DFT results

At the WC level, cubic CaZrO3 (space group Pm-3m) shows a unit cell volume of 68.46 Å³ and a number of atoms in the cell of 5.

At the r²SCAN level, BaSi6N8 (space group Imm2) shows a unit-cell volume (30 atoms) of 359.2 Å³ and a volume per atom of 11.97 Å³.